DFT results

With PET-OMat-S (machine-learned potential), we obtain for Hf3ZrN4 in C2/m a lowest q = 0 optical phonon frequency ν_opt (minus sign if imaginary) of 113.8 cm⁻¹.

With DFT (r2SCAN), we obtain for famatinite-type Cu3SbSe4 a magnetic moment of 0.00 μB/atom.

Calculations on I4Mo3S in C2/m, #12 with DFT (r2SCAN) yield a mass density of 4.87 g/cm3 and a cohesive energy (E_coh) of 3.65 eV per atom.

With r2SCAN+U, we obtain for CrF3Fe2O3 in R-3, #148 (remark: the magnetic order is undecided) a largest atomic magnetic moment of 4.01 μB.

With DFT (r2SCAN), we obtain for BaGa3Pt2 in P6/mmm, #191 a mass density of 10.15 g/cm3, a cohesive energy (E_coh) of 4.31 eV per atom and a density of states at the Fermi energy of 0.62 per eV per atom.

With hybrid DFT (HSE06), we obtain for AgF6GaTl2 in I4/m, #87 a calculated Eg (direct) of 4.65 eV.

Calculations on ordered Mg0.2Hg0.8 in Im-3m, #229 with DFT-PBEsol yield a mass density of 10.29 g/cm3 and a density of states at the Fermi energy of 0.32 per eV per atom.

With GW (G0W0@PBE), we obtain for B1 PbS (started as rocksalt) a calculated bandgap energy of 0.53 eV. In the lab, it shows a band gap of 0.41 eV (direct).